First-principles data

Y$_3$CuGe$_3$ (C2/m) by r2SCAN => unscreened Drude plasma frequency ħω_p 1.95 eV, minimum Drude plasma frequency over polarization directions 1.68 eV, lowest plasmon energy 15.08 eV, solar-weighted absorptance of an optically thick sample 50 %, luminous transmittance of a 10 nm thick film 26 %, hyperbolic spectral bandwidth Δ(ħω) 0.00 eV
BaIr$_2$Zn$_5$ (Immm) by r2SCAN => unscreened Drude plasma frequency ħω_p 4.20 eV, minimum Drude plasma frequency over polarization directions 3.34 eV, lowest plasmon energy 11.12 eV, quasi-static Q$_{LSPR}$ (−ε$_1$/ε$_2$) at 633 nm 0.20, solar-weighted absorptance of an optically thick sample 40 %, luminous transmittance of a 10 nm thick film 27 %
KCu$_4$Se$_3$ (P4/mmm) by r2SCAN => unscreened Drude plasma frequency ħω_p 2.27 eV, minimum Drude plasma frequency over polarization directions 1.24 eV, lowest plasmon energy 1.10 eV, optical transparency window width ΔE above the plasmon 0.34 eV, solar-weighted absorptance of an optically thick sample 72 %, luminous transmittance of a 10 nm thick film 72 %
filled skutterudite BaRu$_4$P$_{12}$ by r2SCAN => unscreened Drude plasma frequency ħω_p 1.74 eV, solar-weighted absorptance of an optically thick sample 61 %, luminous transmittance of a 10 nm thick film 43 %, mean imaginary part of the interband dielectric function from 800 to 2500 nm 15
Pd2SnP (Pnma) by r2SCAN => unscreened Drude plasma frequency ħω_p 4.14 eV, minimum Drude plasma frequency over polarization directions 2.78 eV, lowest plasmon energy 17.35 eV, quasi-static Q$_{LSPR}$ (−ε$_1$/ε$_2$) at 633 nm 0.27, solar-weighted absorptance of an optically thick sample 37 %, luminous transmittance of a 10 nm thick film 22 %
YHfRu$_2$ (P4/mmm) by r2SCAN => unscreened Drude plasma frequency ħω_p 5.85 eV, minimum Drude plasma frequency over polarization directions 5.67 eV, lowest plasmon energy 11.78 eV, solar-weighted absorptance of an optically thick sample 45 %, luminous transmittance of a 10 nm thick film 29 %, hyperbolic spectral bandwidth Δ(ħω) 0.00 eV
LaAu$_8$Bi$_3$ (R3m) by r2SCAN => unscreened Drude plasma frequency ħω_p 2.41 eV, lowest plasmon energy 11.29 eV, quasi-static Q$_{LSPR}$ (−ε$_1$/ε$_2$) at 633 nm 0.04, solar-weighted absorptance of an optically thick sample 39 %, luminous transmittance of a 10 nm thick film 16 %, hyperbolic spectral bandwidth Δ(ħω) 0.00 eV
Ca$_3$Ag$_2$Al$_9$ (Immm) by r2SCAN => unscreened Drude plasma frequency ħω_p 3.31 eV, minimum Drude plasma frequency over polarization directions 2.79 eV, lowest plasmon energy 13.37 eV, quasi-static Q$_{LSPR}$ (−ε$_1$/ε$_2$) at 633 nm 0.22, solar-weighted absorptance of an optically thick sample 37 %, luminous transmittance of a 10 nm thick film 17 %
WMoRhPt (Pmmm) by r2SCAN => unscreened Drude plasma frequency ħω_p 6.31 eV, minimum Drude plasma frequency over polarization directions 5.21 eV, lowest plasmon energy 13.60 eV, quasi-static Q$_{LSPR}$ (−ε$_1$/ε$_2$) at 633 nm 0.02, solar-weighted absorptance of an optically thick sample 34 %, luminous transmittance of a 10 nm thick film 11 %
Pd$_2$Pt$_4$Bi (C2/m) by r2SCAN => unscreened Drude plasma frequency ħω_p 3.74 eV, minimum Drude plasma frequency over polarization directions 3.24 eV, lowest plasmon energy 21.59 eV, quasi-static Q$_{LSPR}$ (−ε$_1$/ε$_2$) at 633 nm 0.42, solar-weighted absorptance of an optically thick sample 31 %, luminous transmittance of a 10 nm thick film 19 %
SrPdPtGa$_2$ (P4/nmm) by r2SCAN => unscreened Drude plasma frequency ħω_p 4.91 eV, minimum Drude plasma frequency over polarization directions 3.48 eV, lowest plasmon energy 12.09 eV, quasi-static Q$_{LSPR}$ (−ε$_1$/ε$_2$) at 633 nm 1.2, solar-weighted absorptance of an optically thick sample 29 %, luminous transmittance of a 10 nm thick film 38 %
Y$_8$GaSe$_4$S$_3$ (R$\bar{3}$m) by r2SCAN => unscreened Drude plasma frequency ħω_p 3.13 eV, minimum Drude plasma frequency over polarization directions 2.50 eV, lowest plasmon energy 16.94 eV, quasi-static Q$_{LSPR}$ (−ε$_1$/ε$_2$) at 633 nm 0.37, solar-weighted absorptance of an optically thick sample 49 %, luminous transmittance of a 10 nm thick film 59 %
Ta$_2$Nb$_8$Rh (C2/m) by r2SCAN => unscreened Drude plasma frequency ħω_p 5.04 eV, minimum Drude plasma frequency over polarization directions 4.75 eV, lowest plasmon energy 13.48 eV, quasi-static Q$_{LSPR}$ (−ε$_1$/ε$_2$) at 633 nm 0.47, solar-weighted absorptance of an optically thick sample 30 %, luminous transmittance of a 10 nm thick film 19 %
Ir4ZnB3 (Pmmm) by r2SCAN => unscreened Drude plasma frequency ħω_p 5.42 eV, minimum Drude plasma frequency over polarization directions 3.79 eV, solar-weighted absorptance of an optically thick sample 47 %, luminous transmittance of a 10 nm thick film 32 %, hyperbolic spectral bandwidth Δ(ħω) 0.00 eV, mean imaginary part of the interband dielectric function from 800 to 2500 nm 19
LaIrAuGa$_2$ (P4/nmm) by r2SCAN => unscreened Drude plasma frequency ħω_p 4.34 eV, minimum Drude plasma frequency over polarization directions 2.74 eV, lowest plasmon energy 13.18 eV, quasi-static Q$_{LSPR}$ (−ε$_1$/ε$_2$) at 633 nm 0.40, solar-weighted absorptance of an optically thick sample 37 %, luminous transmittance of a 10 nm thick film 29 %
L12 Ni3Sn (Pm-3m) by r2SCAN => unscreened Drude plasma frequency ħω_p 1.82 eV, lowest plasmon energy 16.66 eV, quasi-static Q$_{LSPR}$ (−ε$_1$/ε$_2$) at 633 nm 0.78, solar-weighted absorptance of an optically thick sample 33 %, luminous transmittance of a 10 nm thick film 29 %, mean imaginary part of the interband dielectric function from 800 to 2500 nm 71
Ni$_9$PdAl$_2$ (P4/mmm) by r2SCAN => unscreened Drude plasma frequency ħω_p 4.42 eV, minimum Drude plasma frequency over polarization directions 3.94 eV, quasi-static Q$_{LSPR}$ (−ε$_1$/ε$_2$) at 633 nm 0.50, solar-weighted absorptance of an optically thick sample 31 %, luminous transmittance of a 10 nm thick film 22 %, hyperbolic spectral bandwidth Δ(ħω) 0.00 eV
Au2ZnAl (P4mm) by r2SCAN => unscreened Drude plasma frequency ħω_p 6.93 eV, minimum Drude plasma frequency over polarization directions 6.62 eV, lowest plasmon energy 11.09 eV, quasi-static Q$_{LSPR}$ (−ε$_1$/ε$_2$) at 633 nm 0.46, solar-weighted absorptance of an optically thick sample 32 %, luminous transmittance of a 10 nm thick film 18 %
Ti$_4$AlC$_2$Bi (P$\bar{6}$m2) by r2SCAN => unscreened Drude plasma frequency ħω_p 4.07 eV, minimum Drude plasma frequency over polarization directions 1.83 eV, lowest plasmon energy 16.29 eV, quasi-static Q$_{LSPR}$ (−ε$_1$/ε$_2$) at 633 nm 0.03, solar-weighted absorptance of an optically thick sample 44 %, luminous transmittance of a 10 nm thick film 30 %
HfPdAgIn (F-43m) by r2SCAN => unscreened Drude plasma frequency ħω_p 4.26 eV, lowest plasmon energy 12.60 eV, quasi-static Q$_{LSPR}$ (−ε$_1$/ε$_2$) at 633 nm 0.21, solar-weighted absorptance of an optically thick sample 49 %, luminous transmittance of a 10 nm thick film 38 %, mean imaginary part of the interband dielectric function from 800 to 2500 nm 24
Au$_3$Zn$_{13}$ (Amm2) by r2SCAN => unscreened Drude plasma frequency ħω_p 7.21 eV, minimum Drude plasma frequency over polarization directions 7.05 eV, lowest plasmon energy 11.34 eV, quasi-static Q$_{LSPR}$ (−ε$_1$/ε$_2$) at 633 nm 2.2, solar-weighted absorptance of an optically thick sample 14 %, luminous transmittance of a 10 nm thick film 19 %
La2Ag3ZnAl4 (P-4m2) by r2SCAN => unscreened Drude plasma frequency ħω_p 4.60 eV, minimum Drude plasma frequency over polarization directions 3.77 eV, lowest plasmon energy 12.08 eV, quasi-static Q$_{LSPR}$ (−ε$_1$/ε$_2$) at 633 nm 0.01, solar-weighted absorptance of an optically thick sample 40 %, luminous transmittance of a 10 nm thick film 28 %
Au$_5$In (Cmmm) by r2SCAN => unscreened Drude plasma frequency ħω_p 7.93 eV, minimum Drude plasma frequency over polarization directions 7.41 eV, quasi-static Q$_{LSPR}$ (−ε$_1$/ε$_2$) at 633 nm 1.5, solar-weighted absorptance of an optically thick sample 21 %, luminous transmittance of a 10 nm thick film 39 %, hyperbolic spectral bandwidth Δ(ħω) 0.00 eV
Sr$_3$Pd$_2$Sn$_4$ (C2/m) by r2SCAN => unscreened Drude plasma frequency ħω_p 2.35 eV, minimum Drude plasma frequency over polarization directions 2.02 eV, lowest plasmon energy 11.99 eV, solar-weighted absorptance of an optically thick sample 48 %, luminous transmittance of a 10 nm thick film 21 %, hyperbolic spectral bandwidth Δ(ħω) 0.00 eV